First-principles data

Lu3Ni2O6 (I4/mmm) was studied in PBEsol+DMFT, where its electronic heat capacity coefficient γ equals 18.72 mJ/(mol K²). Cu3F12NiRb2 (R-3m) was studied in r2SCAN+U, where its energy above hull equals 0.0 meV/atom, its states at Fermi level equals 0.26 per eV per atom, its unenhanced Sommerfeld coefficient equals 11.0 mJ/(mol K²) and its density equals 4.16 g/cm³. rock-salt yttrium arsenide (YAs) (Fm-3m) was studied in r²SCAN, where its mean linear thermal expansion coefficient at 300 K equals 9.625 10⁻⁶/K, its mean Grüneisen parameter at 300 K equals 1.480, its heat capacity at constant pressure at 300 K equals 48.12 J/(mol K) and its entropy at 298.15 K equals 67.60 J/(mol K). Cr8Cu3NiSe16 (R3m) was studied in r²SCAN, where its energy above hull equals 1 meV/atom, its cohesive energy equals 3.73 eV/atom, its states at Fermi level equals 0.32 per eV per atom, its unenhanced Sommerfeld coefficient equals 21.6 mJ/(mol K²) and its density equals 5.75 g/cm³. GaN3Sr3 (P63/m) was studied in r2SCAN, harmonic, at constant volume, where its harmonic heat capacity at 298 K by r2SCAN equals 149.8 J/(mol K). Within r²SCAN, Mn5Ru (C2/m) is found to have an energy above hull of 6 meV/atom, a cohesive energy of 3.83 eV/atom, a states at Fermi level of 0.62 per eV per atom, an unenhanced Sommerfeld coefficient of 8.70 mJ/(mol K²) and a density of 7.38 g/cm³. ErNiSi3 (Cmmm) was studied in r²SCAN, where its isochoric heat capacity (50 K) equals 21.5 J/(mol K), its isochoric heat capacity (100 K) equals 57.0 J/(mol K), its isochoric heat capacity (200 K) equals 94.5 J/(mol K), its isochoric heat capacity (298 K) equals 109.0 J/(mol K), its isochoric heat capacity (600 K) equals 120.5 J/(mol K) and its isochoric heat capacity (1000 K) equals 123.0 J/(mol K). Within r²SCAN, ordered CuTe0.5S0.5 (R3m) is found to have an energy above hull of 39 meV/atom, a cohesive energy of 3.41 eV/atom, a states at Fermi level of 0.82 per eV per atom, an unenhanced Sommerfeld coefficient of 3.88 mJ/(mol K²), a density of 5.76 g/cm³ and a formation energy with spin-orbit coupling of -0.154 eV/atom. Within PBEsol+DMFT, NbTe8V2W (Pmm2) is found to have an electronic heat capacity coefficient γ of 54.91 mJ/(mol K²). trinickel aluminide (Ni3Al) (Fm-3m) was studied in PBEsol+DMFT, where its electronic heat capacity coefficient γ equals 7.172 mJ/(mol K²). In the lab, Ni3Al (Cu3Au type, Pm-3m) shows a Sommerfeld coefficient of 10.74 ×10⁻⁴ k_B/K per atom (zero field, fit with spin-fluctuation term, low-temperature heat capacity). Within r²SCAN, NbPd5Zn4 (P4/mmm) is found to have an energy above hull of 5 meV/atom, a cohesive energy of 3.82 eV/atom, a states at Fermi level of 0.35 per eV per atom, an unenhanced Sommerfeld coefficient of 8.3 mJ/(mol K²) and a density of 10.25 g/cm³. Within r²SCAN, As3CaRh6Si (P-6m2) is found to have an energy above hull of 0.0 meV/atom, a cohesive energy of 5.19 eV/atom, a states at Fermi level of 0.43 per eV per atom, an unenhanced Sommerfeld coefficient of 11.2 mJ/(mol K²) and a density of 9.06 g/cm³.